First-principles data

Task: estimate the DFT-PBEsol result for InAuTe<sub>2</sub> in P1 (+0.8% biaxial strain in the (001) plane).
Answer: lowest optical phonon at the zone centre (negative if imaginary) 18.55 cm⁻¹

Q: What does DFT-PBEsol give for CoCu5 in P4/mmm (+1.5% uniaxial strain along [001])?
A: The lowest optical phonon at the zone centre (negative if imaginary) is 88.22 cm⁻¹.

Task: estimate the DFT (r2SCAN) result for HgCd<sub>2</sub>S<sub>2</sub>Te in Imm2 (+1.5% biaxial strain in the (010) plane).
Answer: lowest optical phonon at the zone centre (negative if imaginary) 27.63 cm⁻¹

Q: What does DFT (r2SCAN) give for Zn<sub>2</sub>MgCaBa<sub>2</sub>Se<sub>6</sub> in C2/m?
A: The lowest optical phonon at the zone centre (negative if imaginary) is 48.03 cm⁻¹, the mean electronic relative permittivity is 5.529 and the long-wavelength refractive index (mean over directions) is 2.352.